DFT results

r2SCAN with HSE06 band edges predicts that N on a lattice site (N_{Si}) in lonsdaleite silicon has a number of unpaired electrons (q = +1) of 0.00, a number of unpaired electrons (q = 0) of 1 and a number of unpaired electrons (q = -1) of 0.00. r2SCAN+rVV10 with HSE06 band edges predicts that an interstitial H atom (H_{i}) in trigonal radium strontium selenide (Ra2SrSe3) (No. 164) has a (+1/-1) transition level above the valence band of 1.62 eV and a (+1/-1) transition level below the conduction band of 1.34 eV. hybrid DFT (HSE06) gives a random substitutional alloy of ZrSi0.9Ge0.1O4 (No. 88) a calculated band-gap energy (incl. SOC) of 5.97 eV, a calculated min. direct gap of 6.09 eV and a calculated bowing parameter b of the energy gap of 0.19 eV. DFT (r2SCAN) gives monoclinic K2CuH2F8 (No. 14) a valence band effective density of states Nv at 300 K of 5.6e+20 cm⁻³, a valence-band separation Ev1 − Ev2 within the VBM spin channel of 0.00 eV and an absolute energy difference between the majority- and minority-spin VBMs of 0.45 eV. HSE06+D3 gives orthorhombic LuScS2BrCl (No. 25) a volume of 26.5 Å³ per atom. DFT (r2SCAN) gives CdTaO3F (P21/m) a calculated SOC-corrected minimum direct gap of 4.41 eV. r2SCAN and PBEsol+U gives Ba3NiON2 (P4/mmm) a band center of the strongest IR absorption of 745 1/cm, a band strength A of the most intense IR absorption of 1181 km/mol, a total IR intensity of 5120 km/mol and a highest infrared-active longitudinal optical mode frequency of 787 1/cm. r2SCAN+rVV10 gives trigonal W2MoTe4Se2 (No. 156) a ρ of 8.48 g/cm^3. hybrid DFT (HSE06) gives trigonal Ga2Al2N3As (No. 156) (external pressure of 20 GPa) a calculated band gap of 0.00 eV. DFT (r2SCAN) gives orthorhombic intermetallic La3NiZn3 (No. 44) a DOS at the Fermi level of 0.83 per eV per atom. DFT (r2SCAN) predicts that tetragonal intermetallic NiIr3 (No. 139) has a N(EF) with SOC of 1.03 per eV per atom and an E_coh (SOC) of 5.93 eV/atom. hybrid DFT (HSE06) gives orthorhombic CsRbLi4AsP (No. 25) a volume of 25.1 Å³ per atom. DFT (r2SCAN) predicts that Nb2MoO8 (P1) has an ε_inf of 4.87, an ε0 − ε∞ of 17.8, a real part of the refractive index of 2.21, a birefringence of 0.186, a normal-incidence reflectance below the band gap of 0.142 and an electronic polarizability αe of 20.8 Å³ per formula unit. MS-PBEl gives a neutral Sn-on-In antisite (Sn_{In}) in trigonal intermetallic Au4Ag5InSn2 (No. 156) (48-atom host supercell) a near-Fermi-level density of states (DOS, window half-width ≈ 0.4 eV) of 0.303 states/eV per atom. DFT (r2SCAN) predicts that trigonal intermetallic ZrCuAu2Zn2 (No. 164) has an EFG tensor eigenvalue Vzz for Zr of -5.56 ×10²¹ V/m², a zirconium electric field gradient (EFG) asymmetry parameter of 0.00, an absolute value of eQV_zz/h at the zirconium nucleus of 23.7 MHz, a highest ν_NQR(Zr) of 7.10 MHz, an EFG tensor eigenvalue Vzz for Cu of -0.93 ×10²¹ V/m² and a copper electric field gradient (EFG) asymmetry parameter of 0.00. r2SCAN+U predicts that Sr3ZrV2O9 (C2) has a net magnetic moment μ of 0.00 μB/atom.